Simulation summary

* trigonal CsInMo2O8 in P-3m1: r2SCAN (remark: has imaginary modes; without LO-TO splitting) highest zone-center phonon 984 cm-1
* SrCaMgIn7 in P-4m2: PET-OMat-S (machine-learned potential) (remark: without LO-TO splitting) highest zone-center phonon 194 cm-1